| Formula | Symmetry | Case | Functional | Remark | Result |
|---|---|---|---|---|---|
| ZnTiF6 | R-3 | interstitial F | r2SCAN with HSE06 band edges | - | emission width at 300 K (electron capture at charge 0) 1.02 eV |
| Y<sub>3</sub>ScO<sub>6</sub> | Cmc2<sub>1</sub> | Mg<sub>Sc</sub> | r2SCAN with HSE06 band edges | - | emission width at 300 K (electron capture at charge 0) 0.71 eV |
| ZnTe | - | Hf<sub>Zn</sub> | DD-RSH-CAM | - | emission width at 300 K (electron capture at charge +2) 0.22 eV |
| SrSnV<sub>2</sub>O<sub>8</sub> | C2/c | Vac<sub>O</sub>, 8f lattice site located at 0.23, 0.23, 0.21 | r2SCAN with HSE06 band edges | - | emission width at 300 K (hole capture at charge +1) 0.72 eV |
| alpha-V2O5 | Pmmn | S on O's site, site 4e at 0.25 0.1 0.49 | r2SCAN+rVV10 with HSE06 band edges | further charges may be stable | emission width at 300 K (hole capture at charge +2) 0.63 eV |
| chalcopyrite ZnSiP<sub>2</sub> | - | P<sub>Si</sub> | r2SCAN with HSE06 band edges | - | emission width at 300 K (hole capture at charge 0) 0.27 eV |
| ordered Hf<sub>0.75</sub>Zr<sub>0.25</sub>O<sub>2</sub> | P1 | F<sub>O</sub>, position 1a, x/a = 0.34, y/b = 0.64, z/c = 0.6 | r2SCAN with HSE06 band edges | - | emission width at 300 K (hole capture at charge 0) 0.62 eV |
| ordered Mg<sub>0.5</sub>Zn<sub>0.5</sub>Se | R3m | Li<sub>Zn</sub> | r2SCAN+rVV10 with HSE06 band edges | further charges may be stable | emission width at 300 K (electron capture at charge 0) 0.41 eV |
| ScVTe<sub>2</sub>O<sub>8</sub> | P2<sub>1</sub>/c | Te<sub>Sc</sub> | r2SCAN+rVV10 with HSE06 band edges | - | emission width at 300 K (electron capture at charge +3) 0.67 eV |
| YSc3O6 | P21/m | O vacancy, site 2e at 0.47 0.25 0.1 | r2SCAN with HSE06 band edges | further charges may be stable | emission width at 300 K (hole capture at charge +1) 0.65 eV |
| trigonal LiNbO<sub>3</sub> | - | Ta<sub>Li</sub> | r2SCAN with HSE06 band edges | further charges may be stable | emission width at 300 K (hole capture at charge +3) 0.55 eV |
| CsNaTe | P4/nmm | Fe<sub>Na</sub> | r2SCAN+rVV10 with HSE06 band edges | - | emission width at 300 K (hole capture at charge 0) 0.32 eV |
| anticotunnite Li<sub>2</sub>O | - | Na<sub>Li</sub>, Wyckoff position 4c at (0.01, 0.25, 0.16) | r2SCAN with HSE06 band edges | - | emission width at 300 K (electron capture at charge +1) 0.79 eV |
| bixbyite Y<sub>2</sub>O<sub>3</sub> | - | Be<sub>Y</sub>, position 8a, x/a = 0, y/b = 0, z/c = 0 | DD-RSH-CAM | - | emission width at 300 K (electron capture at charge 0) 0.73 eV |
| Cu3VSe4 | P-43m | Se vacancy | r2SCAN with HSE06 band edges | further charges may be stable | emission width at 300 K (electron capture at charge +1) 0.25 eV |
| CaMgSe<sub>2</sub> | R-3m | Al<sub>Mg</sub> | r2SCAN with HSE06 band edges | - | emission width at 300 K (hole capture at charge 0) 0.38 eV |
| BaP<sub>8</sub> | P-1 | Ge<sub>P</sub>, Wyckoff site 2i, x = 0.1, y = 0.73, z = 0.96 | r2SCAN with HSE06 band edges | - | emission width at 300 K (electron capture at charge 0) 0.24 eV |
| BiZn2VO6 | P-1 | Cr on Zn's site, site 2i at 0.28 0.39 0.67 | r2SCAN with HSE06 band edges | - | emission width at 300 K (hole capture at charge +1) 0.67 eV |
| rutile SnO<sub>2</sub> | - | Ga<sub>Sn</sub> | r2SCAN with HSE06 band edges | further charges may be stable | emission width at 300 K (electron capture at charge 0) 0.61 eV |
| SrSiN<sub>2</sub> | P2<sub>1</sub>/c | S<sub>N</sub>, 4e (0.29, 0.09, 0.92) | r2SCAN with HSE06 band edges | further charges may be stable | emission width at 300 K (hole capture at charge 0) 0.80 eV |
| Ca2VO4Cl | Pbcm | O vacancy, site 8e at 0.46 0.23 0.62 | r2SCAN with HSE06 band edges | further charges may be stable | emission width at 300 K (hole capture at charge +1) 0.70 eV |
| BaSr<sub>2</sub>MgSi<sub>2</sub>O<sub>8</sub> | P-3m1 | Al<sub>Si</sub> | r2SCAN with HSE06 band edges | - | emission width at 300 K (electron capture at charge 0) 0.63 eV |
| rhombohedral AlBiO3 | R3c, rhombohedral | Bi-on-Al antisite defect | r2SCAN with HSE06 band edges | further charges may be stable | emission width at 300 K (hole capture at charge 0) 0.56 eV |
| ordered ZnTe<sub>0.5</sub>Se<sub>0.5</sub> | I-42d | Se<sub>Zn</sub> | r2SCAN+rVV10 with HSE06 band edges | - | emission width at 300 K (hole capture at charge -1) 0.50 eV |
| Ba<sub>4</sub>Nb<sub>2</sub>TeO<sub>12</sub> | R3m | Te<sub>i</sub> | r2SCAN with HSE06 band edges | further charges may be stable | emission width at 300 K (hole capture at charge +5) 0.83 eV |
| In3AlSb4 | I-42m | Sb on Al's site | r2SCAN+rVV10 with HSE06 band edges | - | emission width at 300 K (electron capture at charge +2) 0.18 eV |
| AgInW2O8 | P2/c | F on O's site, site 4g at 0.37 0.4 0.45 | r2SCAN with HSE06 band edges | further charges may be stable | emission width at 300 K (hole capture at charge 0) 0.57 eV |
| Ca<sub>2</sub>SnO<sub>4</sub> | Imma | V<sub>O</sub>, Wyck. 8h, x/a = 0, y/b = 0.04, z/c = 0.25 | r2SCAN with HSE06 band edges | further charges may be stable | emission width at 300 K (hole capture at charge +1) 0.65 eV |
| BiTeI | P21/m | Bi vacancy | r2SCAN+rVV10 with HSE06 band edges | - | emission width at 300 K (hole capture at charge -3) 0.31 eV |